Task: estimate the r2SCAN result for rhombohedral AlAu2La in R-3m, No. 166.
Answer: nearest neighbours (Au–Al) 2.66 Å and nearest neighbours (La–Au) 3.19 Å

Task: estimate the r2SCAN+rVV10 result for monoclinic S5Sb2Sr2 in P2_1/c, No. 14.
Answer: nearest neighbours (Sb–S) 2.42 Å and nearest neighbours (Sr–S) 2.93 Å